Computed values

hexagonal close-packed Ti
functional: r2SCAN with the coupling to phonons
Sommerfeld coefficient γ in r2SCAN, with any correction for spin-orbit coupling: 2.86 mJ/(mol K²)
experimental value: Sommerfeld coefficient 3.35 mJ/(mol K²) (hcp, specific heat)